Simulation summary

Crystal & Space group & Method & Result \\
\hline
C17H14O7 & P-1 & r2SCAN+rVV10 & H–O nearest-neighbor distance 0.98 Å; C–H nearest-neighbor distance 1.08 Å; C–O nearest-neighbor distance 1.27 Å; shortest C–C distance 1.37 Å \\
ZrNiRuZn & Pmmm & r²SCAN & Ni–Zn nearest-neighbor distance 2.65 Å; Zr–Ru nearest-neighbor distance 2.65 Å \\
Li$_2$Cu$_2$F$_5$ & P2$_1$/m & r²SCAN & Cu–F nearest-neighbor distance 1.81 Å; Li–F nearest-neighbor distance 1.92 Å \\
Zr6CoAs2 & P-62m & r²SCAN & Zr–Co nearest-neighbor distance 2.57 Å; Zr–As nearest-neighbor distance 2.88 Å \\
HfTa$_3$C$_2$As$_2$ & P3m1 & r²SCAN & Ta–C nearest-neighbor distance 2.23 Å; Hf–C nearest-neighbor distance 2.28 Å; Ta–As nearest-neighbor distance 2.64 Å \\
Na$_6$PdCl$_8$ & Fm$\bar{3}$m & r²SCAN & Pd–Cl nearest-neighbor distance 2.56 Å; Na–Cl nearest-neighbor distance 2.79 Å \\
C$_8$H$_8$N$_2$O$_4$S$_2$ & P2$_1$/c & r2SCAN+rVV10 & C–H nearest-neighbor distance 1.09 Å; C–O nearest-neighbor distance 1.21 Å; C–N nearest-neighbor distance 1.37 Å; C–S nearest-neighbor distance 1.63 Å \\
Li$_7$Nb$_{12}$O$_{24}$ & P$\bar{1}$ & r²SCAN & Nb–O nearest-neighbor distance 2.05 Å; Li–O nearest-neighbor distance 2.11 Å \\
Cr$_5$Os & P4/mmm & r²SCAN & shortest Cr–Cr distance 2.52 Å; Cr–Os nearest-neighbor distance 2.62 Å \\
Pd$_4$CuZn$_3$ & I4/mmm & r²SCAN & Pd–Zn nearest-neighbor distance 2.60 Å; Pd–Cu nearest-neighbor distance 2.61 Å \\
Na$_2$ZrBr$_6$ & P$\bar{3}$1m & r2SCAN+rVV10 & Zr–Br nearest-neighbor distance 2.64 Å; Na–Br nearest-neighbor distance 2.92 Å \\
Au$_4$Sn$_5$Bi & Immm & r²SCAN & Au–Sn nearest-neighbor distance 2.74 Å; Au–Bi nearest-neighbor distance 2.93 Å \\
Ba6As2NBr3 & C2/m & r2SCAN+rVV10 & Ba–N nearest-neighbor distance 2.84 Å; Ba–As nearest-neighbor distance 3.20 Å; Ba–Br nearest-neighbor distance 3.39 Å \\
Y$_2$TiPt$_4$Si$_3$ & P$\bar{4}$m2 & r²SCAN & Pt–Si nearest-neighbor distance 2.36 Å; Ti–Pt nearest-neighbor distance 2.52 Å; Y–Si nearest-neighbor distance 3.10 Å \\
Sr$_4$Au$_2$Zn & R$\bar{3}$m & r²SCAN & Au–Zn nearest-neighbor distance 2.55 Å; Sr–Au nearest-neighbor distance 3.27 Å \\
C$_6$H$_8$O$_6$ & P2$_1$ & r2SCAN+rVV10 & H–O nearest-neighbor distance 0.97 Å; C–H nearest-neighbor distance 1.09 Å; C–O nearest-neighbor distance 1.21 Å \\
AgPSe$_3$ & P2$_1$/c & r2SCAN+rVV10 & P–Se nearest-neighbor distance 2.18 Å; Ag–Se nearest-neighbor distance 2.62 Å \\
K$_2$NaInI$_6$ & R3 & r2SCAN+rVV10 & In–I nearest-neighbor distance 2.92 Å; Na–I nearest-neighbor distance 3.11 Å; K–I nearest-neighbor distance 3.46 Å \\
Ba2Pd6ZnB & R-3m & r²SCAN & Pd–B nearest-neighbor distance 2.12 Å; Pd–Zn nearest-neighbor distance 2.64 Å; Ba–Pd nearest-neighbor distance 3.14 Å \\
ErMn$_6$Sn$_6$ & P6/mmm & r²SCAN & Mn–Sn nearest-neighbor distance 2.77 Å; Er–Sn nearest-neighbor distance 3.06 Å \\
Mn$_2$PuO$_6$ & Pnnm & r2SCAN+U & Pu–O nearest-neighbor distance 1.86 Å; Mn–O nearest-neighbor distance 1.90 Å \\
Sr$_2$PtHfO$_6$ & P2$_1$/c & r²SCAN & Pt–O nearest-neighbor distance 2.01 Å; Hf–O nearest-neighbor distance 2.06 Å; Sr–O nearest-neighbor distance 2.55 Å \\
SrInF$_5$ & C2/c & r²SCAN & In–F nearest-neighbor distance 2.14 Å; Sr–F nearest-neighbor distance 2.52 Å \\
Ba4PdBi & C2/c & r²SCAN & Ba–Pd nearest-neighbor distance 3.14 Å; Ba–Bi nearest-neighbor distance 3.59 Å \\